First-principles data

Compound & Space group & Functional & Remark & Result \\
\hline
SnGaMo$_3$Zr$_3$ & R3 & LDA & - & cell volume V (hexagonal axes) 419.8 Å³; number of atoms in the cell 24 \\
Cd$_2$Hg$_2$SnS$_5$ & Imm2 & rev-vdW-DF2 & - & unit cell volume (Z = 2) 556.9 Å³ \\
ZnBa$_2$S$_3$ & Pnma & r2SCAN+rVV10 & - & volume of the unit cell 632.6 Å³; number of formula units Z 4 \\
PbTe$_2$ & I4/mcm & MACE-MPA-0 (machine-learned potential) & - & volume of the conventional unit cell (12 atoms) 414.6 Å³; volume per atom 34.55 Å³ \\
Au3Cu3Sn2 & Pmm2 & PBEsol & - & volume of the unit cell 132.7 Å³; number of atoms in the cell 8 \\
Cr$_3$YSr$_2$O$_8$ & P4/mmm & r2SCAN+U & - & cell volume 169.5 Å³; number of atoms in the cell 14 \\
Tl$_4$CdSb$_4$S & R3m & PBEsol & - & cell volume V (hexagonal axes, Z = 3) 1032 Å³ \\
GaAl3N4 & Cm & HSE06 & - & cell volume 170.1 Å³; number of atoms in the cell 16; volume per atom 10.63 Å³ \\
AlMnBa$_2$Te$_5$ & Cmc2$_1$ & r2SCAN+rVV10 & - & unit cell volume 1229 Å³; number of formula units Z 4 \\
Fe2CrO3F3 & P-3 & r2SCAN+U & - & volume of the conventional unit cell 206.8 Å³; number of formula units Z 2; volume per atom 11.49 Å³ \\
V$_2$MnLi$_3$Se$_6$ & C2/m & r2SCAN & - & cell volume V 448.8 Å³; number of atoms in the cell 24; volume per atom 18.70 Å³ \\
V$_3$Au$_2$S$_6$Te & P$\bar{6}$2m & PBEsol & - & unit cell volume 200.4 Å³; number of atoms in the cell 12 \\
CS$_2$ & P4$_2$/mnm & LDA & - & conventional cell volume (Z = 2) 138.2 Å³; volume per atom 23.03 Å³ \\
Sr8Fe2As2S7 & C2/m & r2SCAN+rVV10 & - & cell volume 969.0 Å³; number of formula units Z 2 \\
Cu$_5$Sc & F$\bar{4}$3m & PBEsol & - & cell volume 311.5 Å³; number of formula units Z 4; volume per atom 12.98 Å³ \\
GaNiPt$_2$ & P4/mmm & HSE12s & doubtful & unit cell volume (Z = 1) 56.65 Å³ \\
AuCo$_2$Zr$_2$ & Immm & HSE06 & doubtful: it relaxed to a cell whose proportions differ from the given one's by over 8% & unit-cell volume (Z = 2) 172.4 Å³; volume per atom 17.24 Å³ \\
Rb$_2$GeBr$_2$I$_2$ & I4/mmm & PET-OMat-S (machine-learned potential) & - & cell volume V 580.9 Å³; number of formula units Z 2; volume per atom 41.49 Å³ \\
HoAs$_2$O$_4$Cl & P4/mmm & HSE06 & - & cell volume 110.9 Å³; number of formula units Z 1; volume per atom 13.86 Å³ \\
zircon-type LuPO$_4$ & I4$_1$/amd & vdW-DF3-opt2 & - & volume of the conventional unit cell (24 atoms) 277.2 Å³ \\
IrRb$_3$O$_4$ & I4/mmm & r2SCAN & - & cell volume V 317.1 Å³; number of atoms in the cell 16 \\
YLuH6O6 & P-6 & PBEsol & - & cell volume V 114.9 Å³; number of atoms in the cell 14 \\
Nb$_2$SrS$_4$ & Imm2 & r2SCAN & - & volume of the unit cell 298.1 Å³; number of formula units Z 2 \\
In$_3$PS$_3$ & C222$_1$ & HSE06 & - & unit-cell volume 757.4 Å³; number of formula units Z 4 \\
Cs2Rb2OBr2 & I4/mmm & r2SCAN+rVV10 & - & conventional cell volume 526.4 Å³; number of atoms in the cell 14 \\
Al$_3$P$_2$As & P3m1 & PBEsol & - & unit cell volume (12 atoms) 255.1 Å³ \\
Ru2CrSn & Fm-3m & r2SCAN & - & volume of the conventional unit cell (16 atoms) 237.4 Å³; volume per atom 14.84 Å³ \\
FeAuSb4 & P21/c & r2SCAN & - & cell volume V 271.7 Å³; number of atoms in the cell 12 \\
Sb2SSeTe & R3m & r2SCAN+D3(BJ) & - & volume of the conventional unit cell (hexagonal axes, Z = 3) 415.7 Å³ \\
Ag7(SeO4)4 & Pm & r2SCAN & - & unit cell volume 394.2 Å³; number of atoms in the cell 27 \\
GaAl$_3$AsBi$_3$ & P3m1 & r2SCAN & - & conventional cell volume 238.7 Å³; number of atoms in the cell 8 \\
Ruddlesden-Popper Cr$_2$Sr$_3$O$_7$ & I4/mmm & PBE & - & cell volume (Z = 2) 296.6 Å³ \\